[GGA-PBEsol] MoAlF6 in Fm-3m: volume per atom = 14.3 Å^3/atom
[HSE] TiAg in Pmma, orthorhombic, biaxial ε_∥ = -2.4%, (010) plane: min. optical phonon freq. at Γ (imag. as negative) = 94.16 cm^-1
[r²SCAN] BeZn3Te4 in P3m1, trigonal, substitutional Cl impurity at the Te site (site 3 of 4), site fraction 1/16 (remark: doubtful: the moment doesn't fit the electron count, so bands are partly filled on this k-mesh): calculated widest DOS gap near the Fermi level E_F = 1.152 eV, calculated energy separation between the highest filled and lowest empty states = 0.000 eV
[r²SCAN] monoclinic HfO2, complex formed by a substitutional W impurity at the Hf site and a substitutional C impurity at the O site (remark: the host may rearrange around C_O–W_Hf(+4); C_O–W_Hf can rearrange into a lower defect): metastable (4+/3+) thermodynamic transition level above the valence band edge = 1.24 eV
[r2SCAN+rVV10] BL YTe3 (remark: this method failed a lab check: work of separation): ideal work of separation = 0.375 J m-2
[r2SCAN with HSE06 band edges] B-Ta2O5 in C2/c, S on O's site, site 8f at 0.11 0.45 0.97 (remark: further charges may be stable): E_ZPL (electron capture, initial charge +1) = 2.46 eV, structural relaxation energy after a defect of charge +1 captures an electron = 0.99 eV, average phonon energy ⟨ħω⟩ for electron trapping at a defect of charge +1 = 54 meV, lower limit of the Huang-Rhys parameter for electron capture at q = +1 = 18.5, classical barrier height E_b for radiationless electron capture at defect charge +1 = 0.54 eV, peak photon energy emitted if electron capture by the +1 charge state is radiative = 1.47 eV
[r2SCAN+rVV10] cubic RuAl (100) on orthorhombic LaOS (110), lattice match 2: shortest film–substrate distance = 2.25 Å, interfacial dipole shift = 1.97 eV
[r²SCAN] La5ZnPb3 in P63/mcm, hexagonal: shear modulus μ = 21.1 GPa, elastic modulus = 55.3 GPa, Poisson's ratio (μ) = 0.31, ρ = 7.88 g/cc, bulk modulus under hydrostatic loading = 47.3 GPa, elastic anisotropy index Aᵁ = 0.16